Computed values

Formula; Space group; Case; Method; Remark; Result
trigonal KRhTeO₆; P312, #149; -; r2SCAN meta-GGA; -; me* in the ab plane 20 m_0
Bi2NiSnO6; P21/c; -; r2SCAN+U; -; "elastic stiffness C44 85.5 GPa; elastic stiffness C55 72.4 GPa; elastic stiffness C66 52.7 GPa; elastic stiffness C15 3.4 GPa; elastic stiffness C25 1.2 GPa; elastic stiffness C35 1.4 GPa"
BaAu2SiSe4; I222; neutral Se vacancy, 32-atom cell; HSE06 hybrid DFT; -; "theoretical largest energy gap near the Fermi level 1.829 eV; theoretical highest occupied to lowest unoccupied eigenvalue gap 1.829 eV"
Rb3Ti2Br9; Cmc21; -; r2SCAN+U+rVV10; has imaginary modes; "highest phonon frequency ω_max 305 cm⁻¹; maximum longitudinal phonon frequency at the Gamma point 303 cm⁻¹"